First-principles data

Compound  Case  Functional  First inflection point of the N K-edge with a full core hole [eV]  Position of the lowest-energy peak in the nitrogen K-edge X-ray absorption spectrum calculated with a full 1s core hole [eV]  Full-core-hole (FCH) N 1s photoabsorption cross section at the lowest-energy peak [Mb]  Position of the most intense feature in the nitrogen K-edge spectrum calculated with a full 1s hole [eV]
α-titanium nitride bromide  element: N, hole: whole  r²SCAN, with a whole hole  396.7  397.4  1.733  397.4